{"formula": "Mo6CoAg", "sg": "Pm-3, cubic", "xc": "DFT (LDA)", "total spin moment per formula unit [μB]": 0.07}
{"formula": "NbMoV2O8", "sg": "Pmmm", "xc": "DFT-PBEsol", "remark": "another spin order may be lower", "total spin moment [μB/formula unit]": 3.82}
{"formula": "RuRhSb2", "sg": "P2_1/m, monoclinic", "xc": "r2SCAN+rVV10", "net moment [μB per formula unit]": 0.00}
{"formula": "NiSnO3", "sg": "R-3, rhombohedral", "xc": "HISS", "remark": "other calculations of this phase find no net moment", "magnetic moment [μB per formula unit]": 2.0}
{"formula": "Na4H2Cl", "sg": "R-3m, rhombohedral", "xc": "r2SCAN+rVV10", "total magnetic moment [μB/formula unit]": 0.00}
{"formula": "Ce3Ni2O6", "sg": "I4/mmm", "xc": "TM", "remark": "doubtful; another spin order may be lower", "total spin moment [μB/formula unit]": 0.98}
{"formula": "Ba2PtIn3", "sg": "Cm, monoclinic", "xc": "DFT-PBEsol", "total spin moment per formula unit [μB]": 0.00}
{"formula": "Sm3CF5", "sg": "R3m, rhombohedral", "xc": "DFT-r2SCAN", "remark": "4f moments left out", "magnetic moment per formula unit [μB]": 0.00}
{"formula": "Co4NiAg3", "sg": "Cmmm, orthorhombic", "xc": "DFT (LDA)", "remark": "another spin order may be lower", "magnetic moment per formula unit [μB]": 7.08}
{"formula": "ErZr2TaRu4", "sg": "P4/mmm, tetragonal", "xc": "DFT-r2SCAN", "remark": "4f moments left out", "total magnetic moment [μB/formula unit]": 0.00}
{"formula": "Pb3Mo2F12", "sg": "P-6, hexagonal", "xc": "DFT-r2SCAN", "magnetic moment per formula unit [μB]": 0.00}
{"formula": "BC8N", "sg": "P3m1, trigonal", "xc": "r2SCAN+rVV10", "total magnetic moment [μB/formula unit]": 0.00}
{"formula": "CsCl-type TiAu", "xc": "DFT-PBEsol", "remark": "doubtful; another spin order may be lower", "magnetic moment [μB per formula unit]": 0.72}
{"formula": "lanarkite-type Pb2MoO5", "xc": "r2SCAN+rVV10", "net magnetic moment [μB per formula unit]": 0.00}
{"formula": "Mn2VO5", "sg": "C2/c, monoclinic", "xc": "PBE+U", "remark": "the magnetic order is undecided", "magnetic moment [μB per formula unit]": 0.00}
{"formula": "La2PdAs2", "sg": "P6_3/mmc, hexagonal", "xc": "DFT-r2SCAN", "total magnetic moment [μB per formula unit]": 0.00}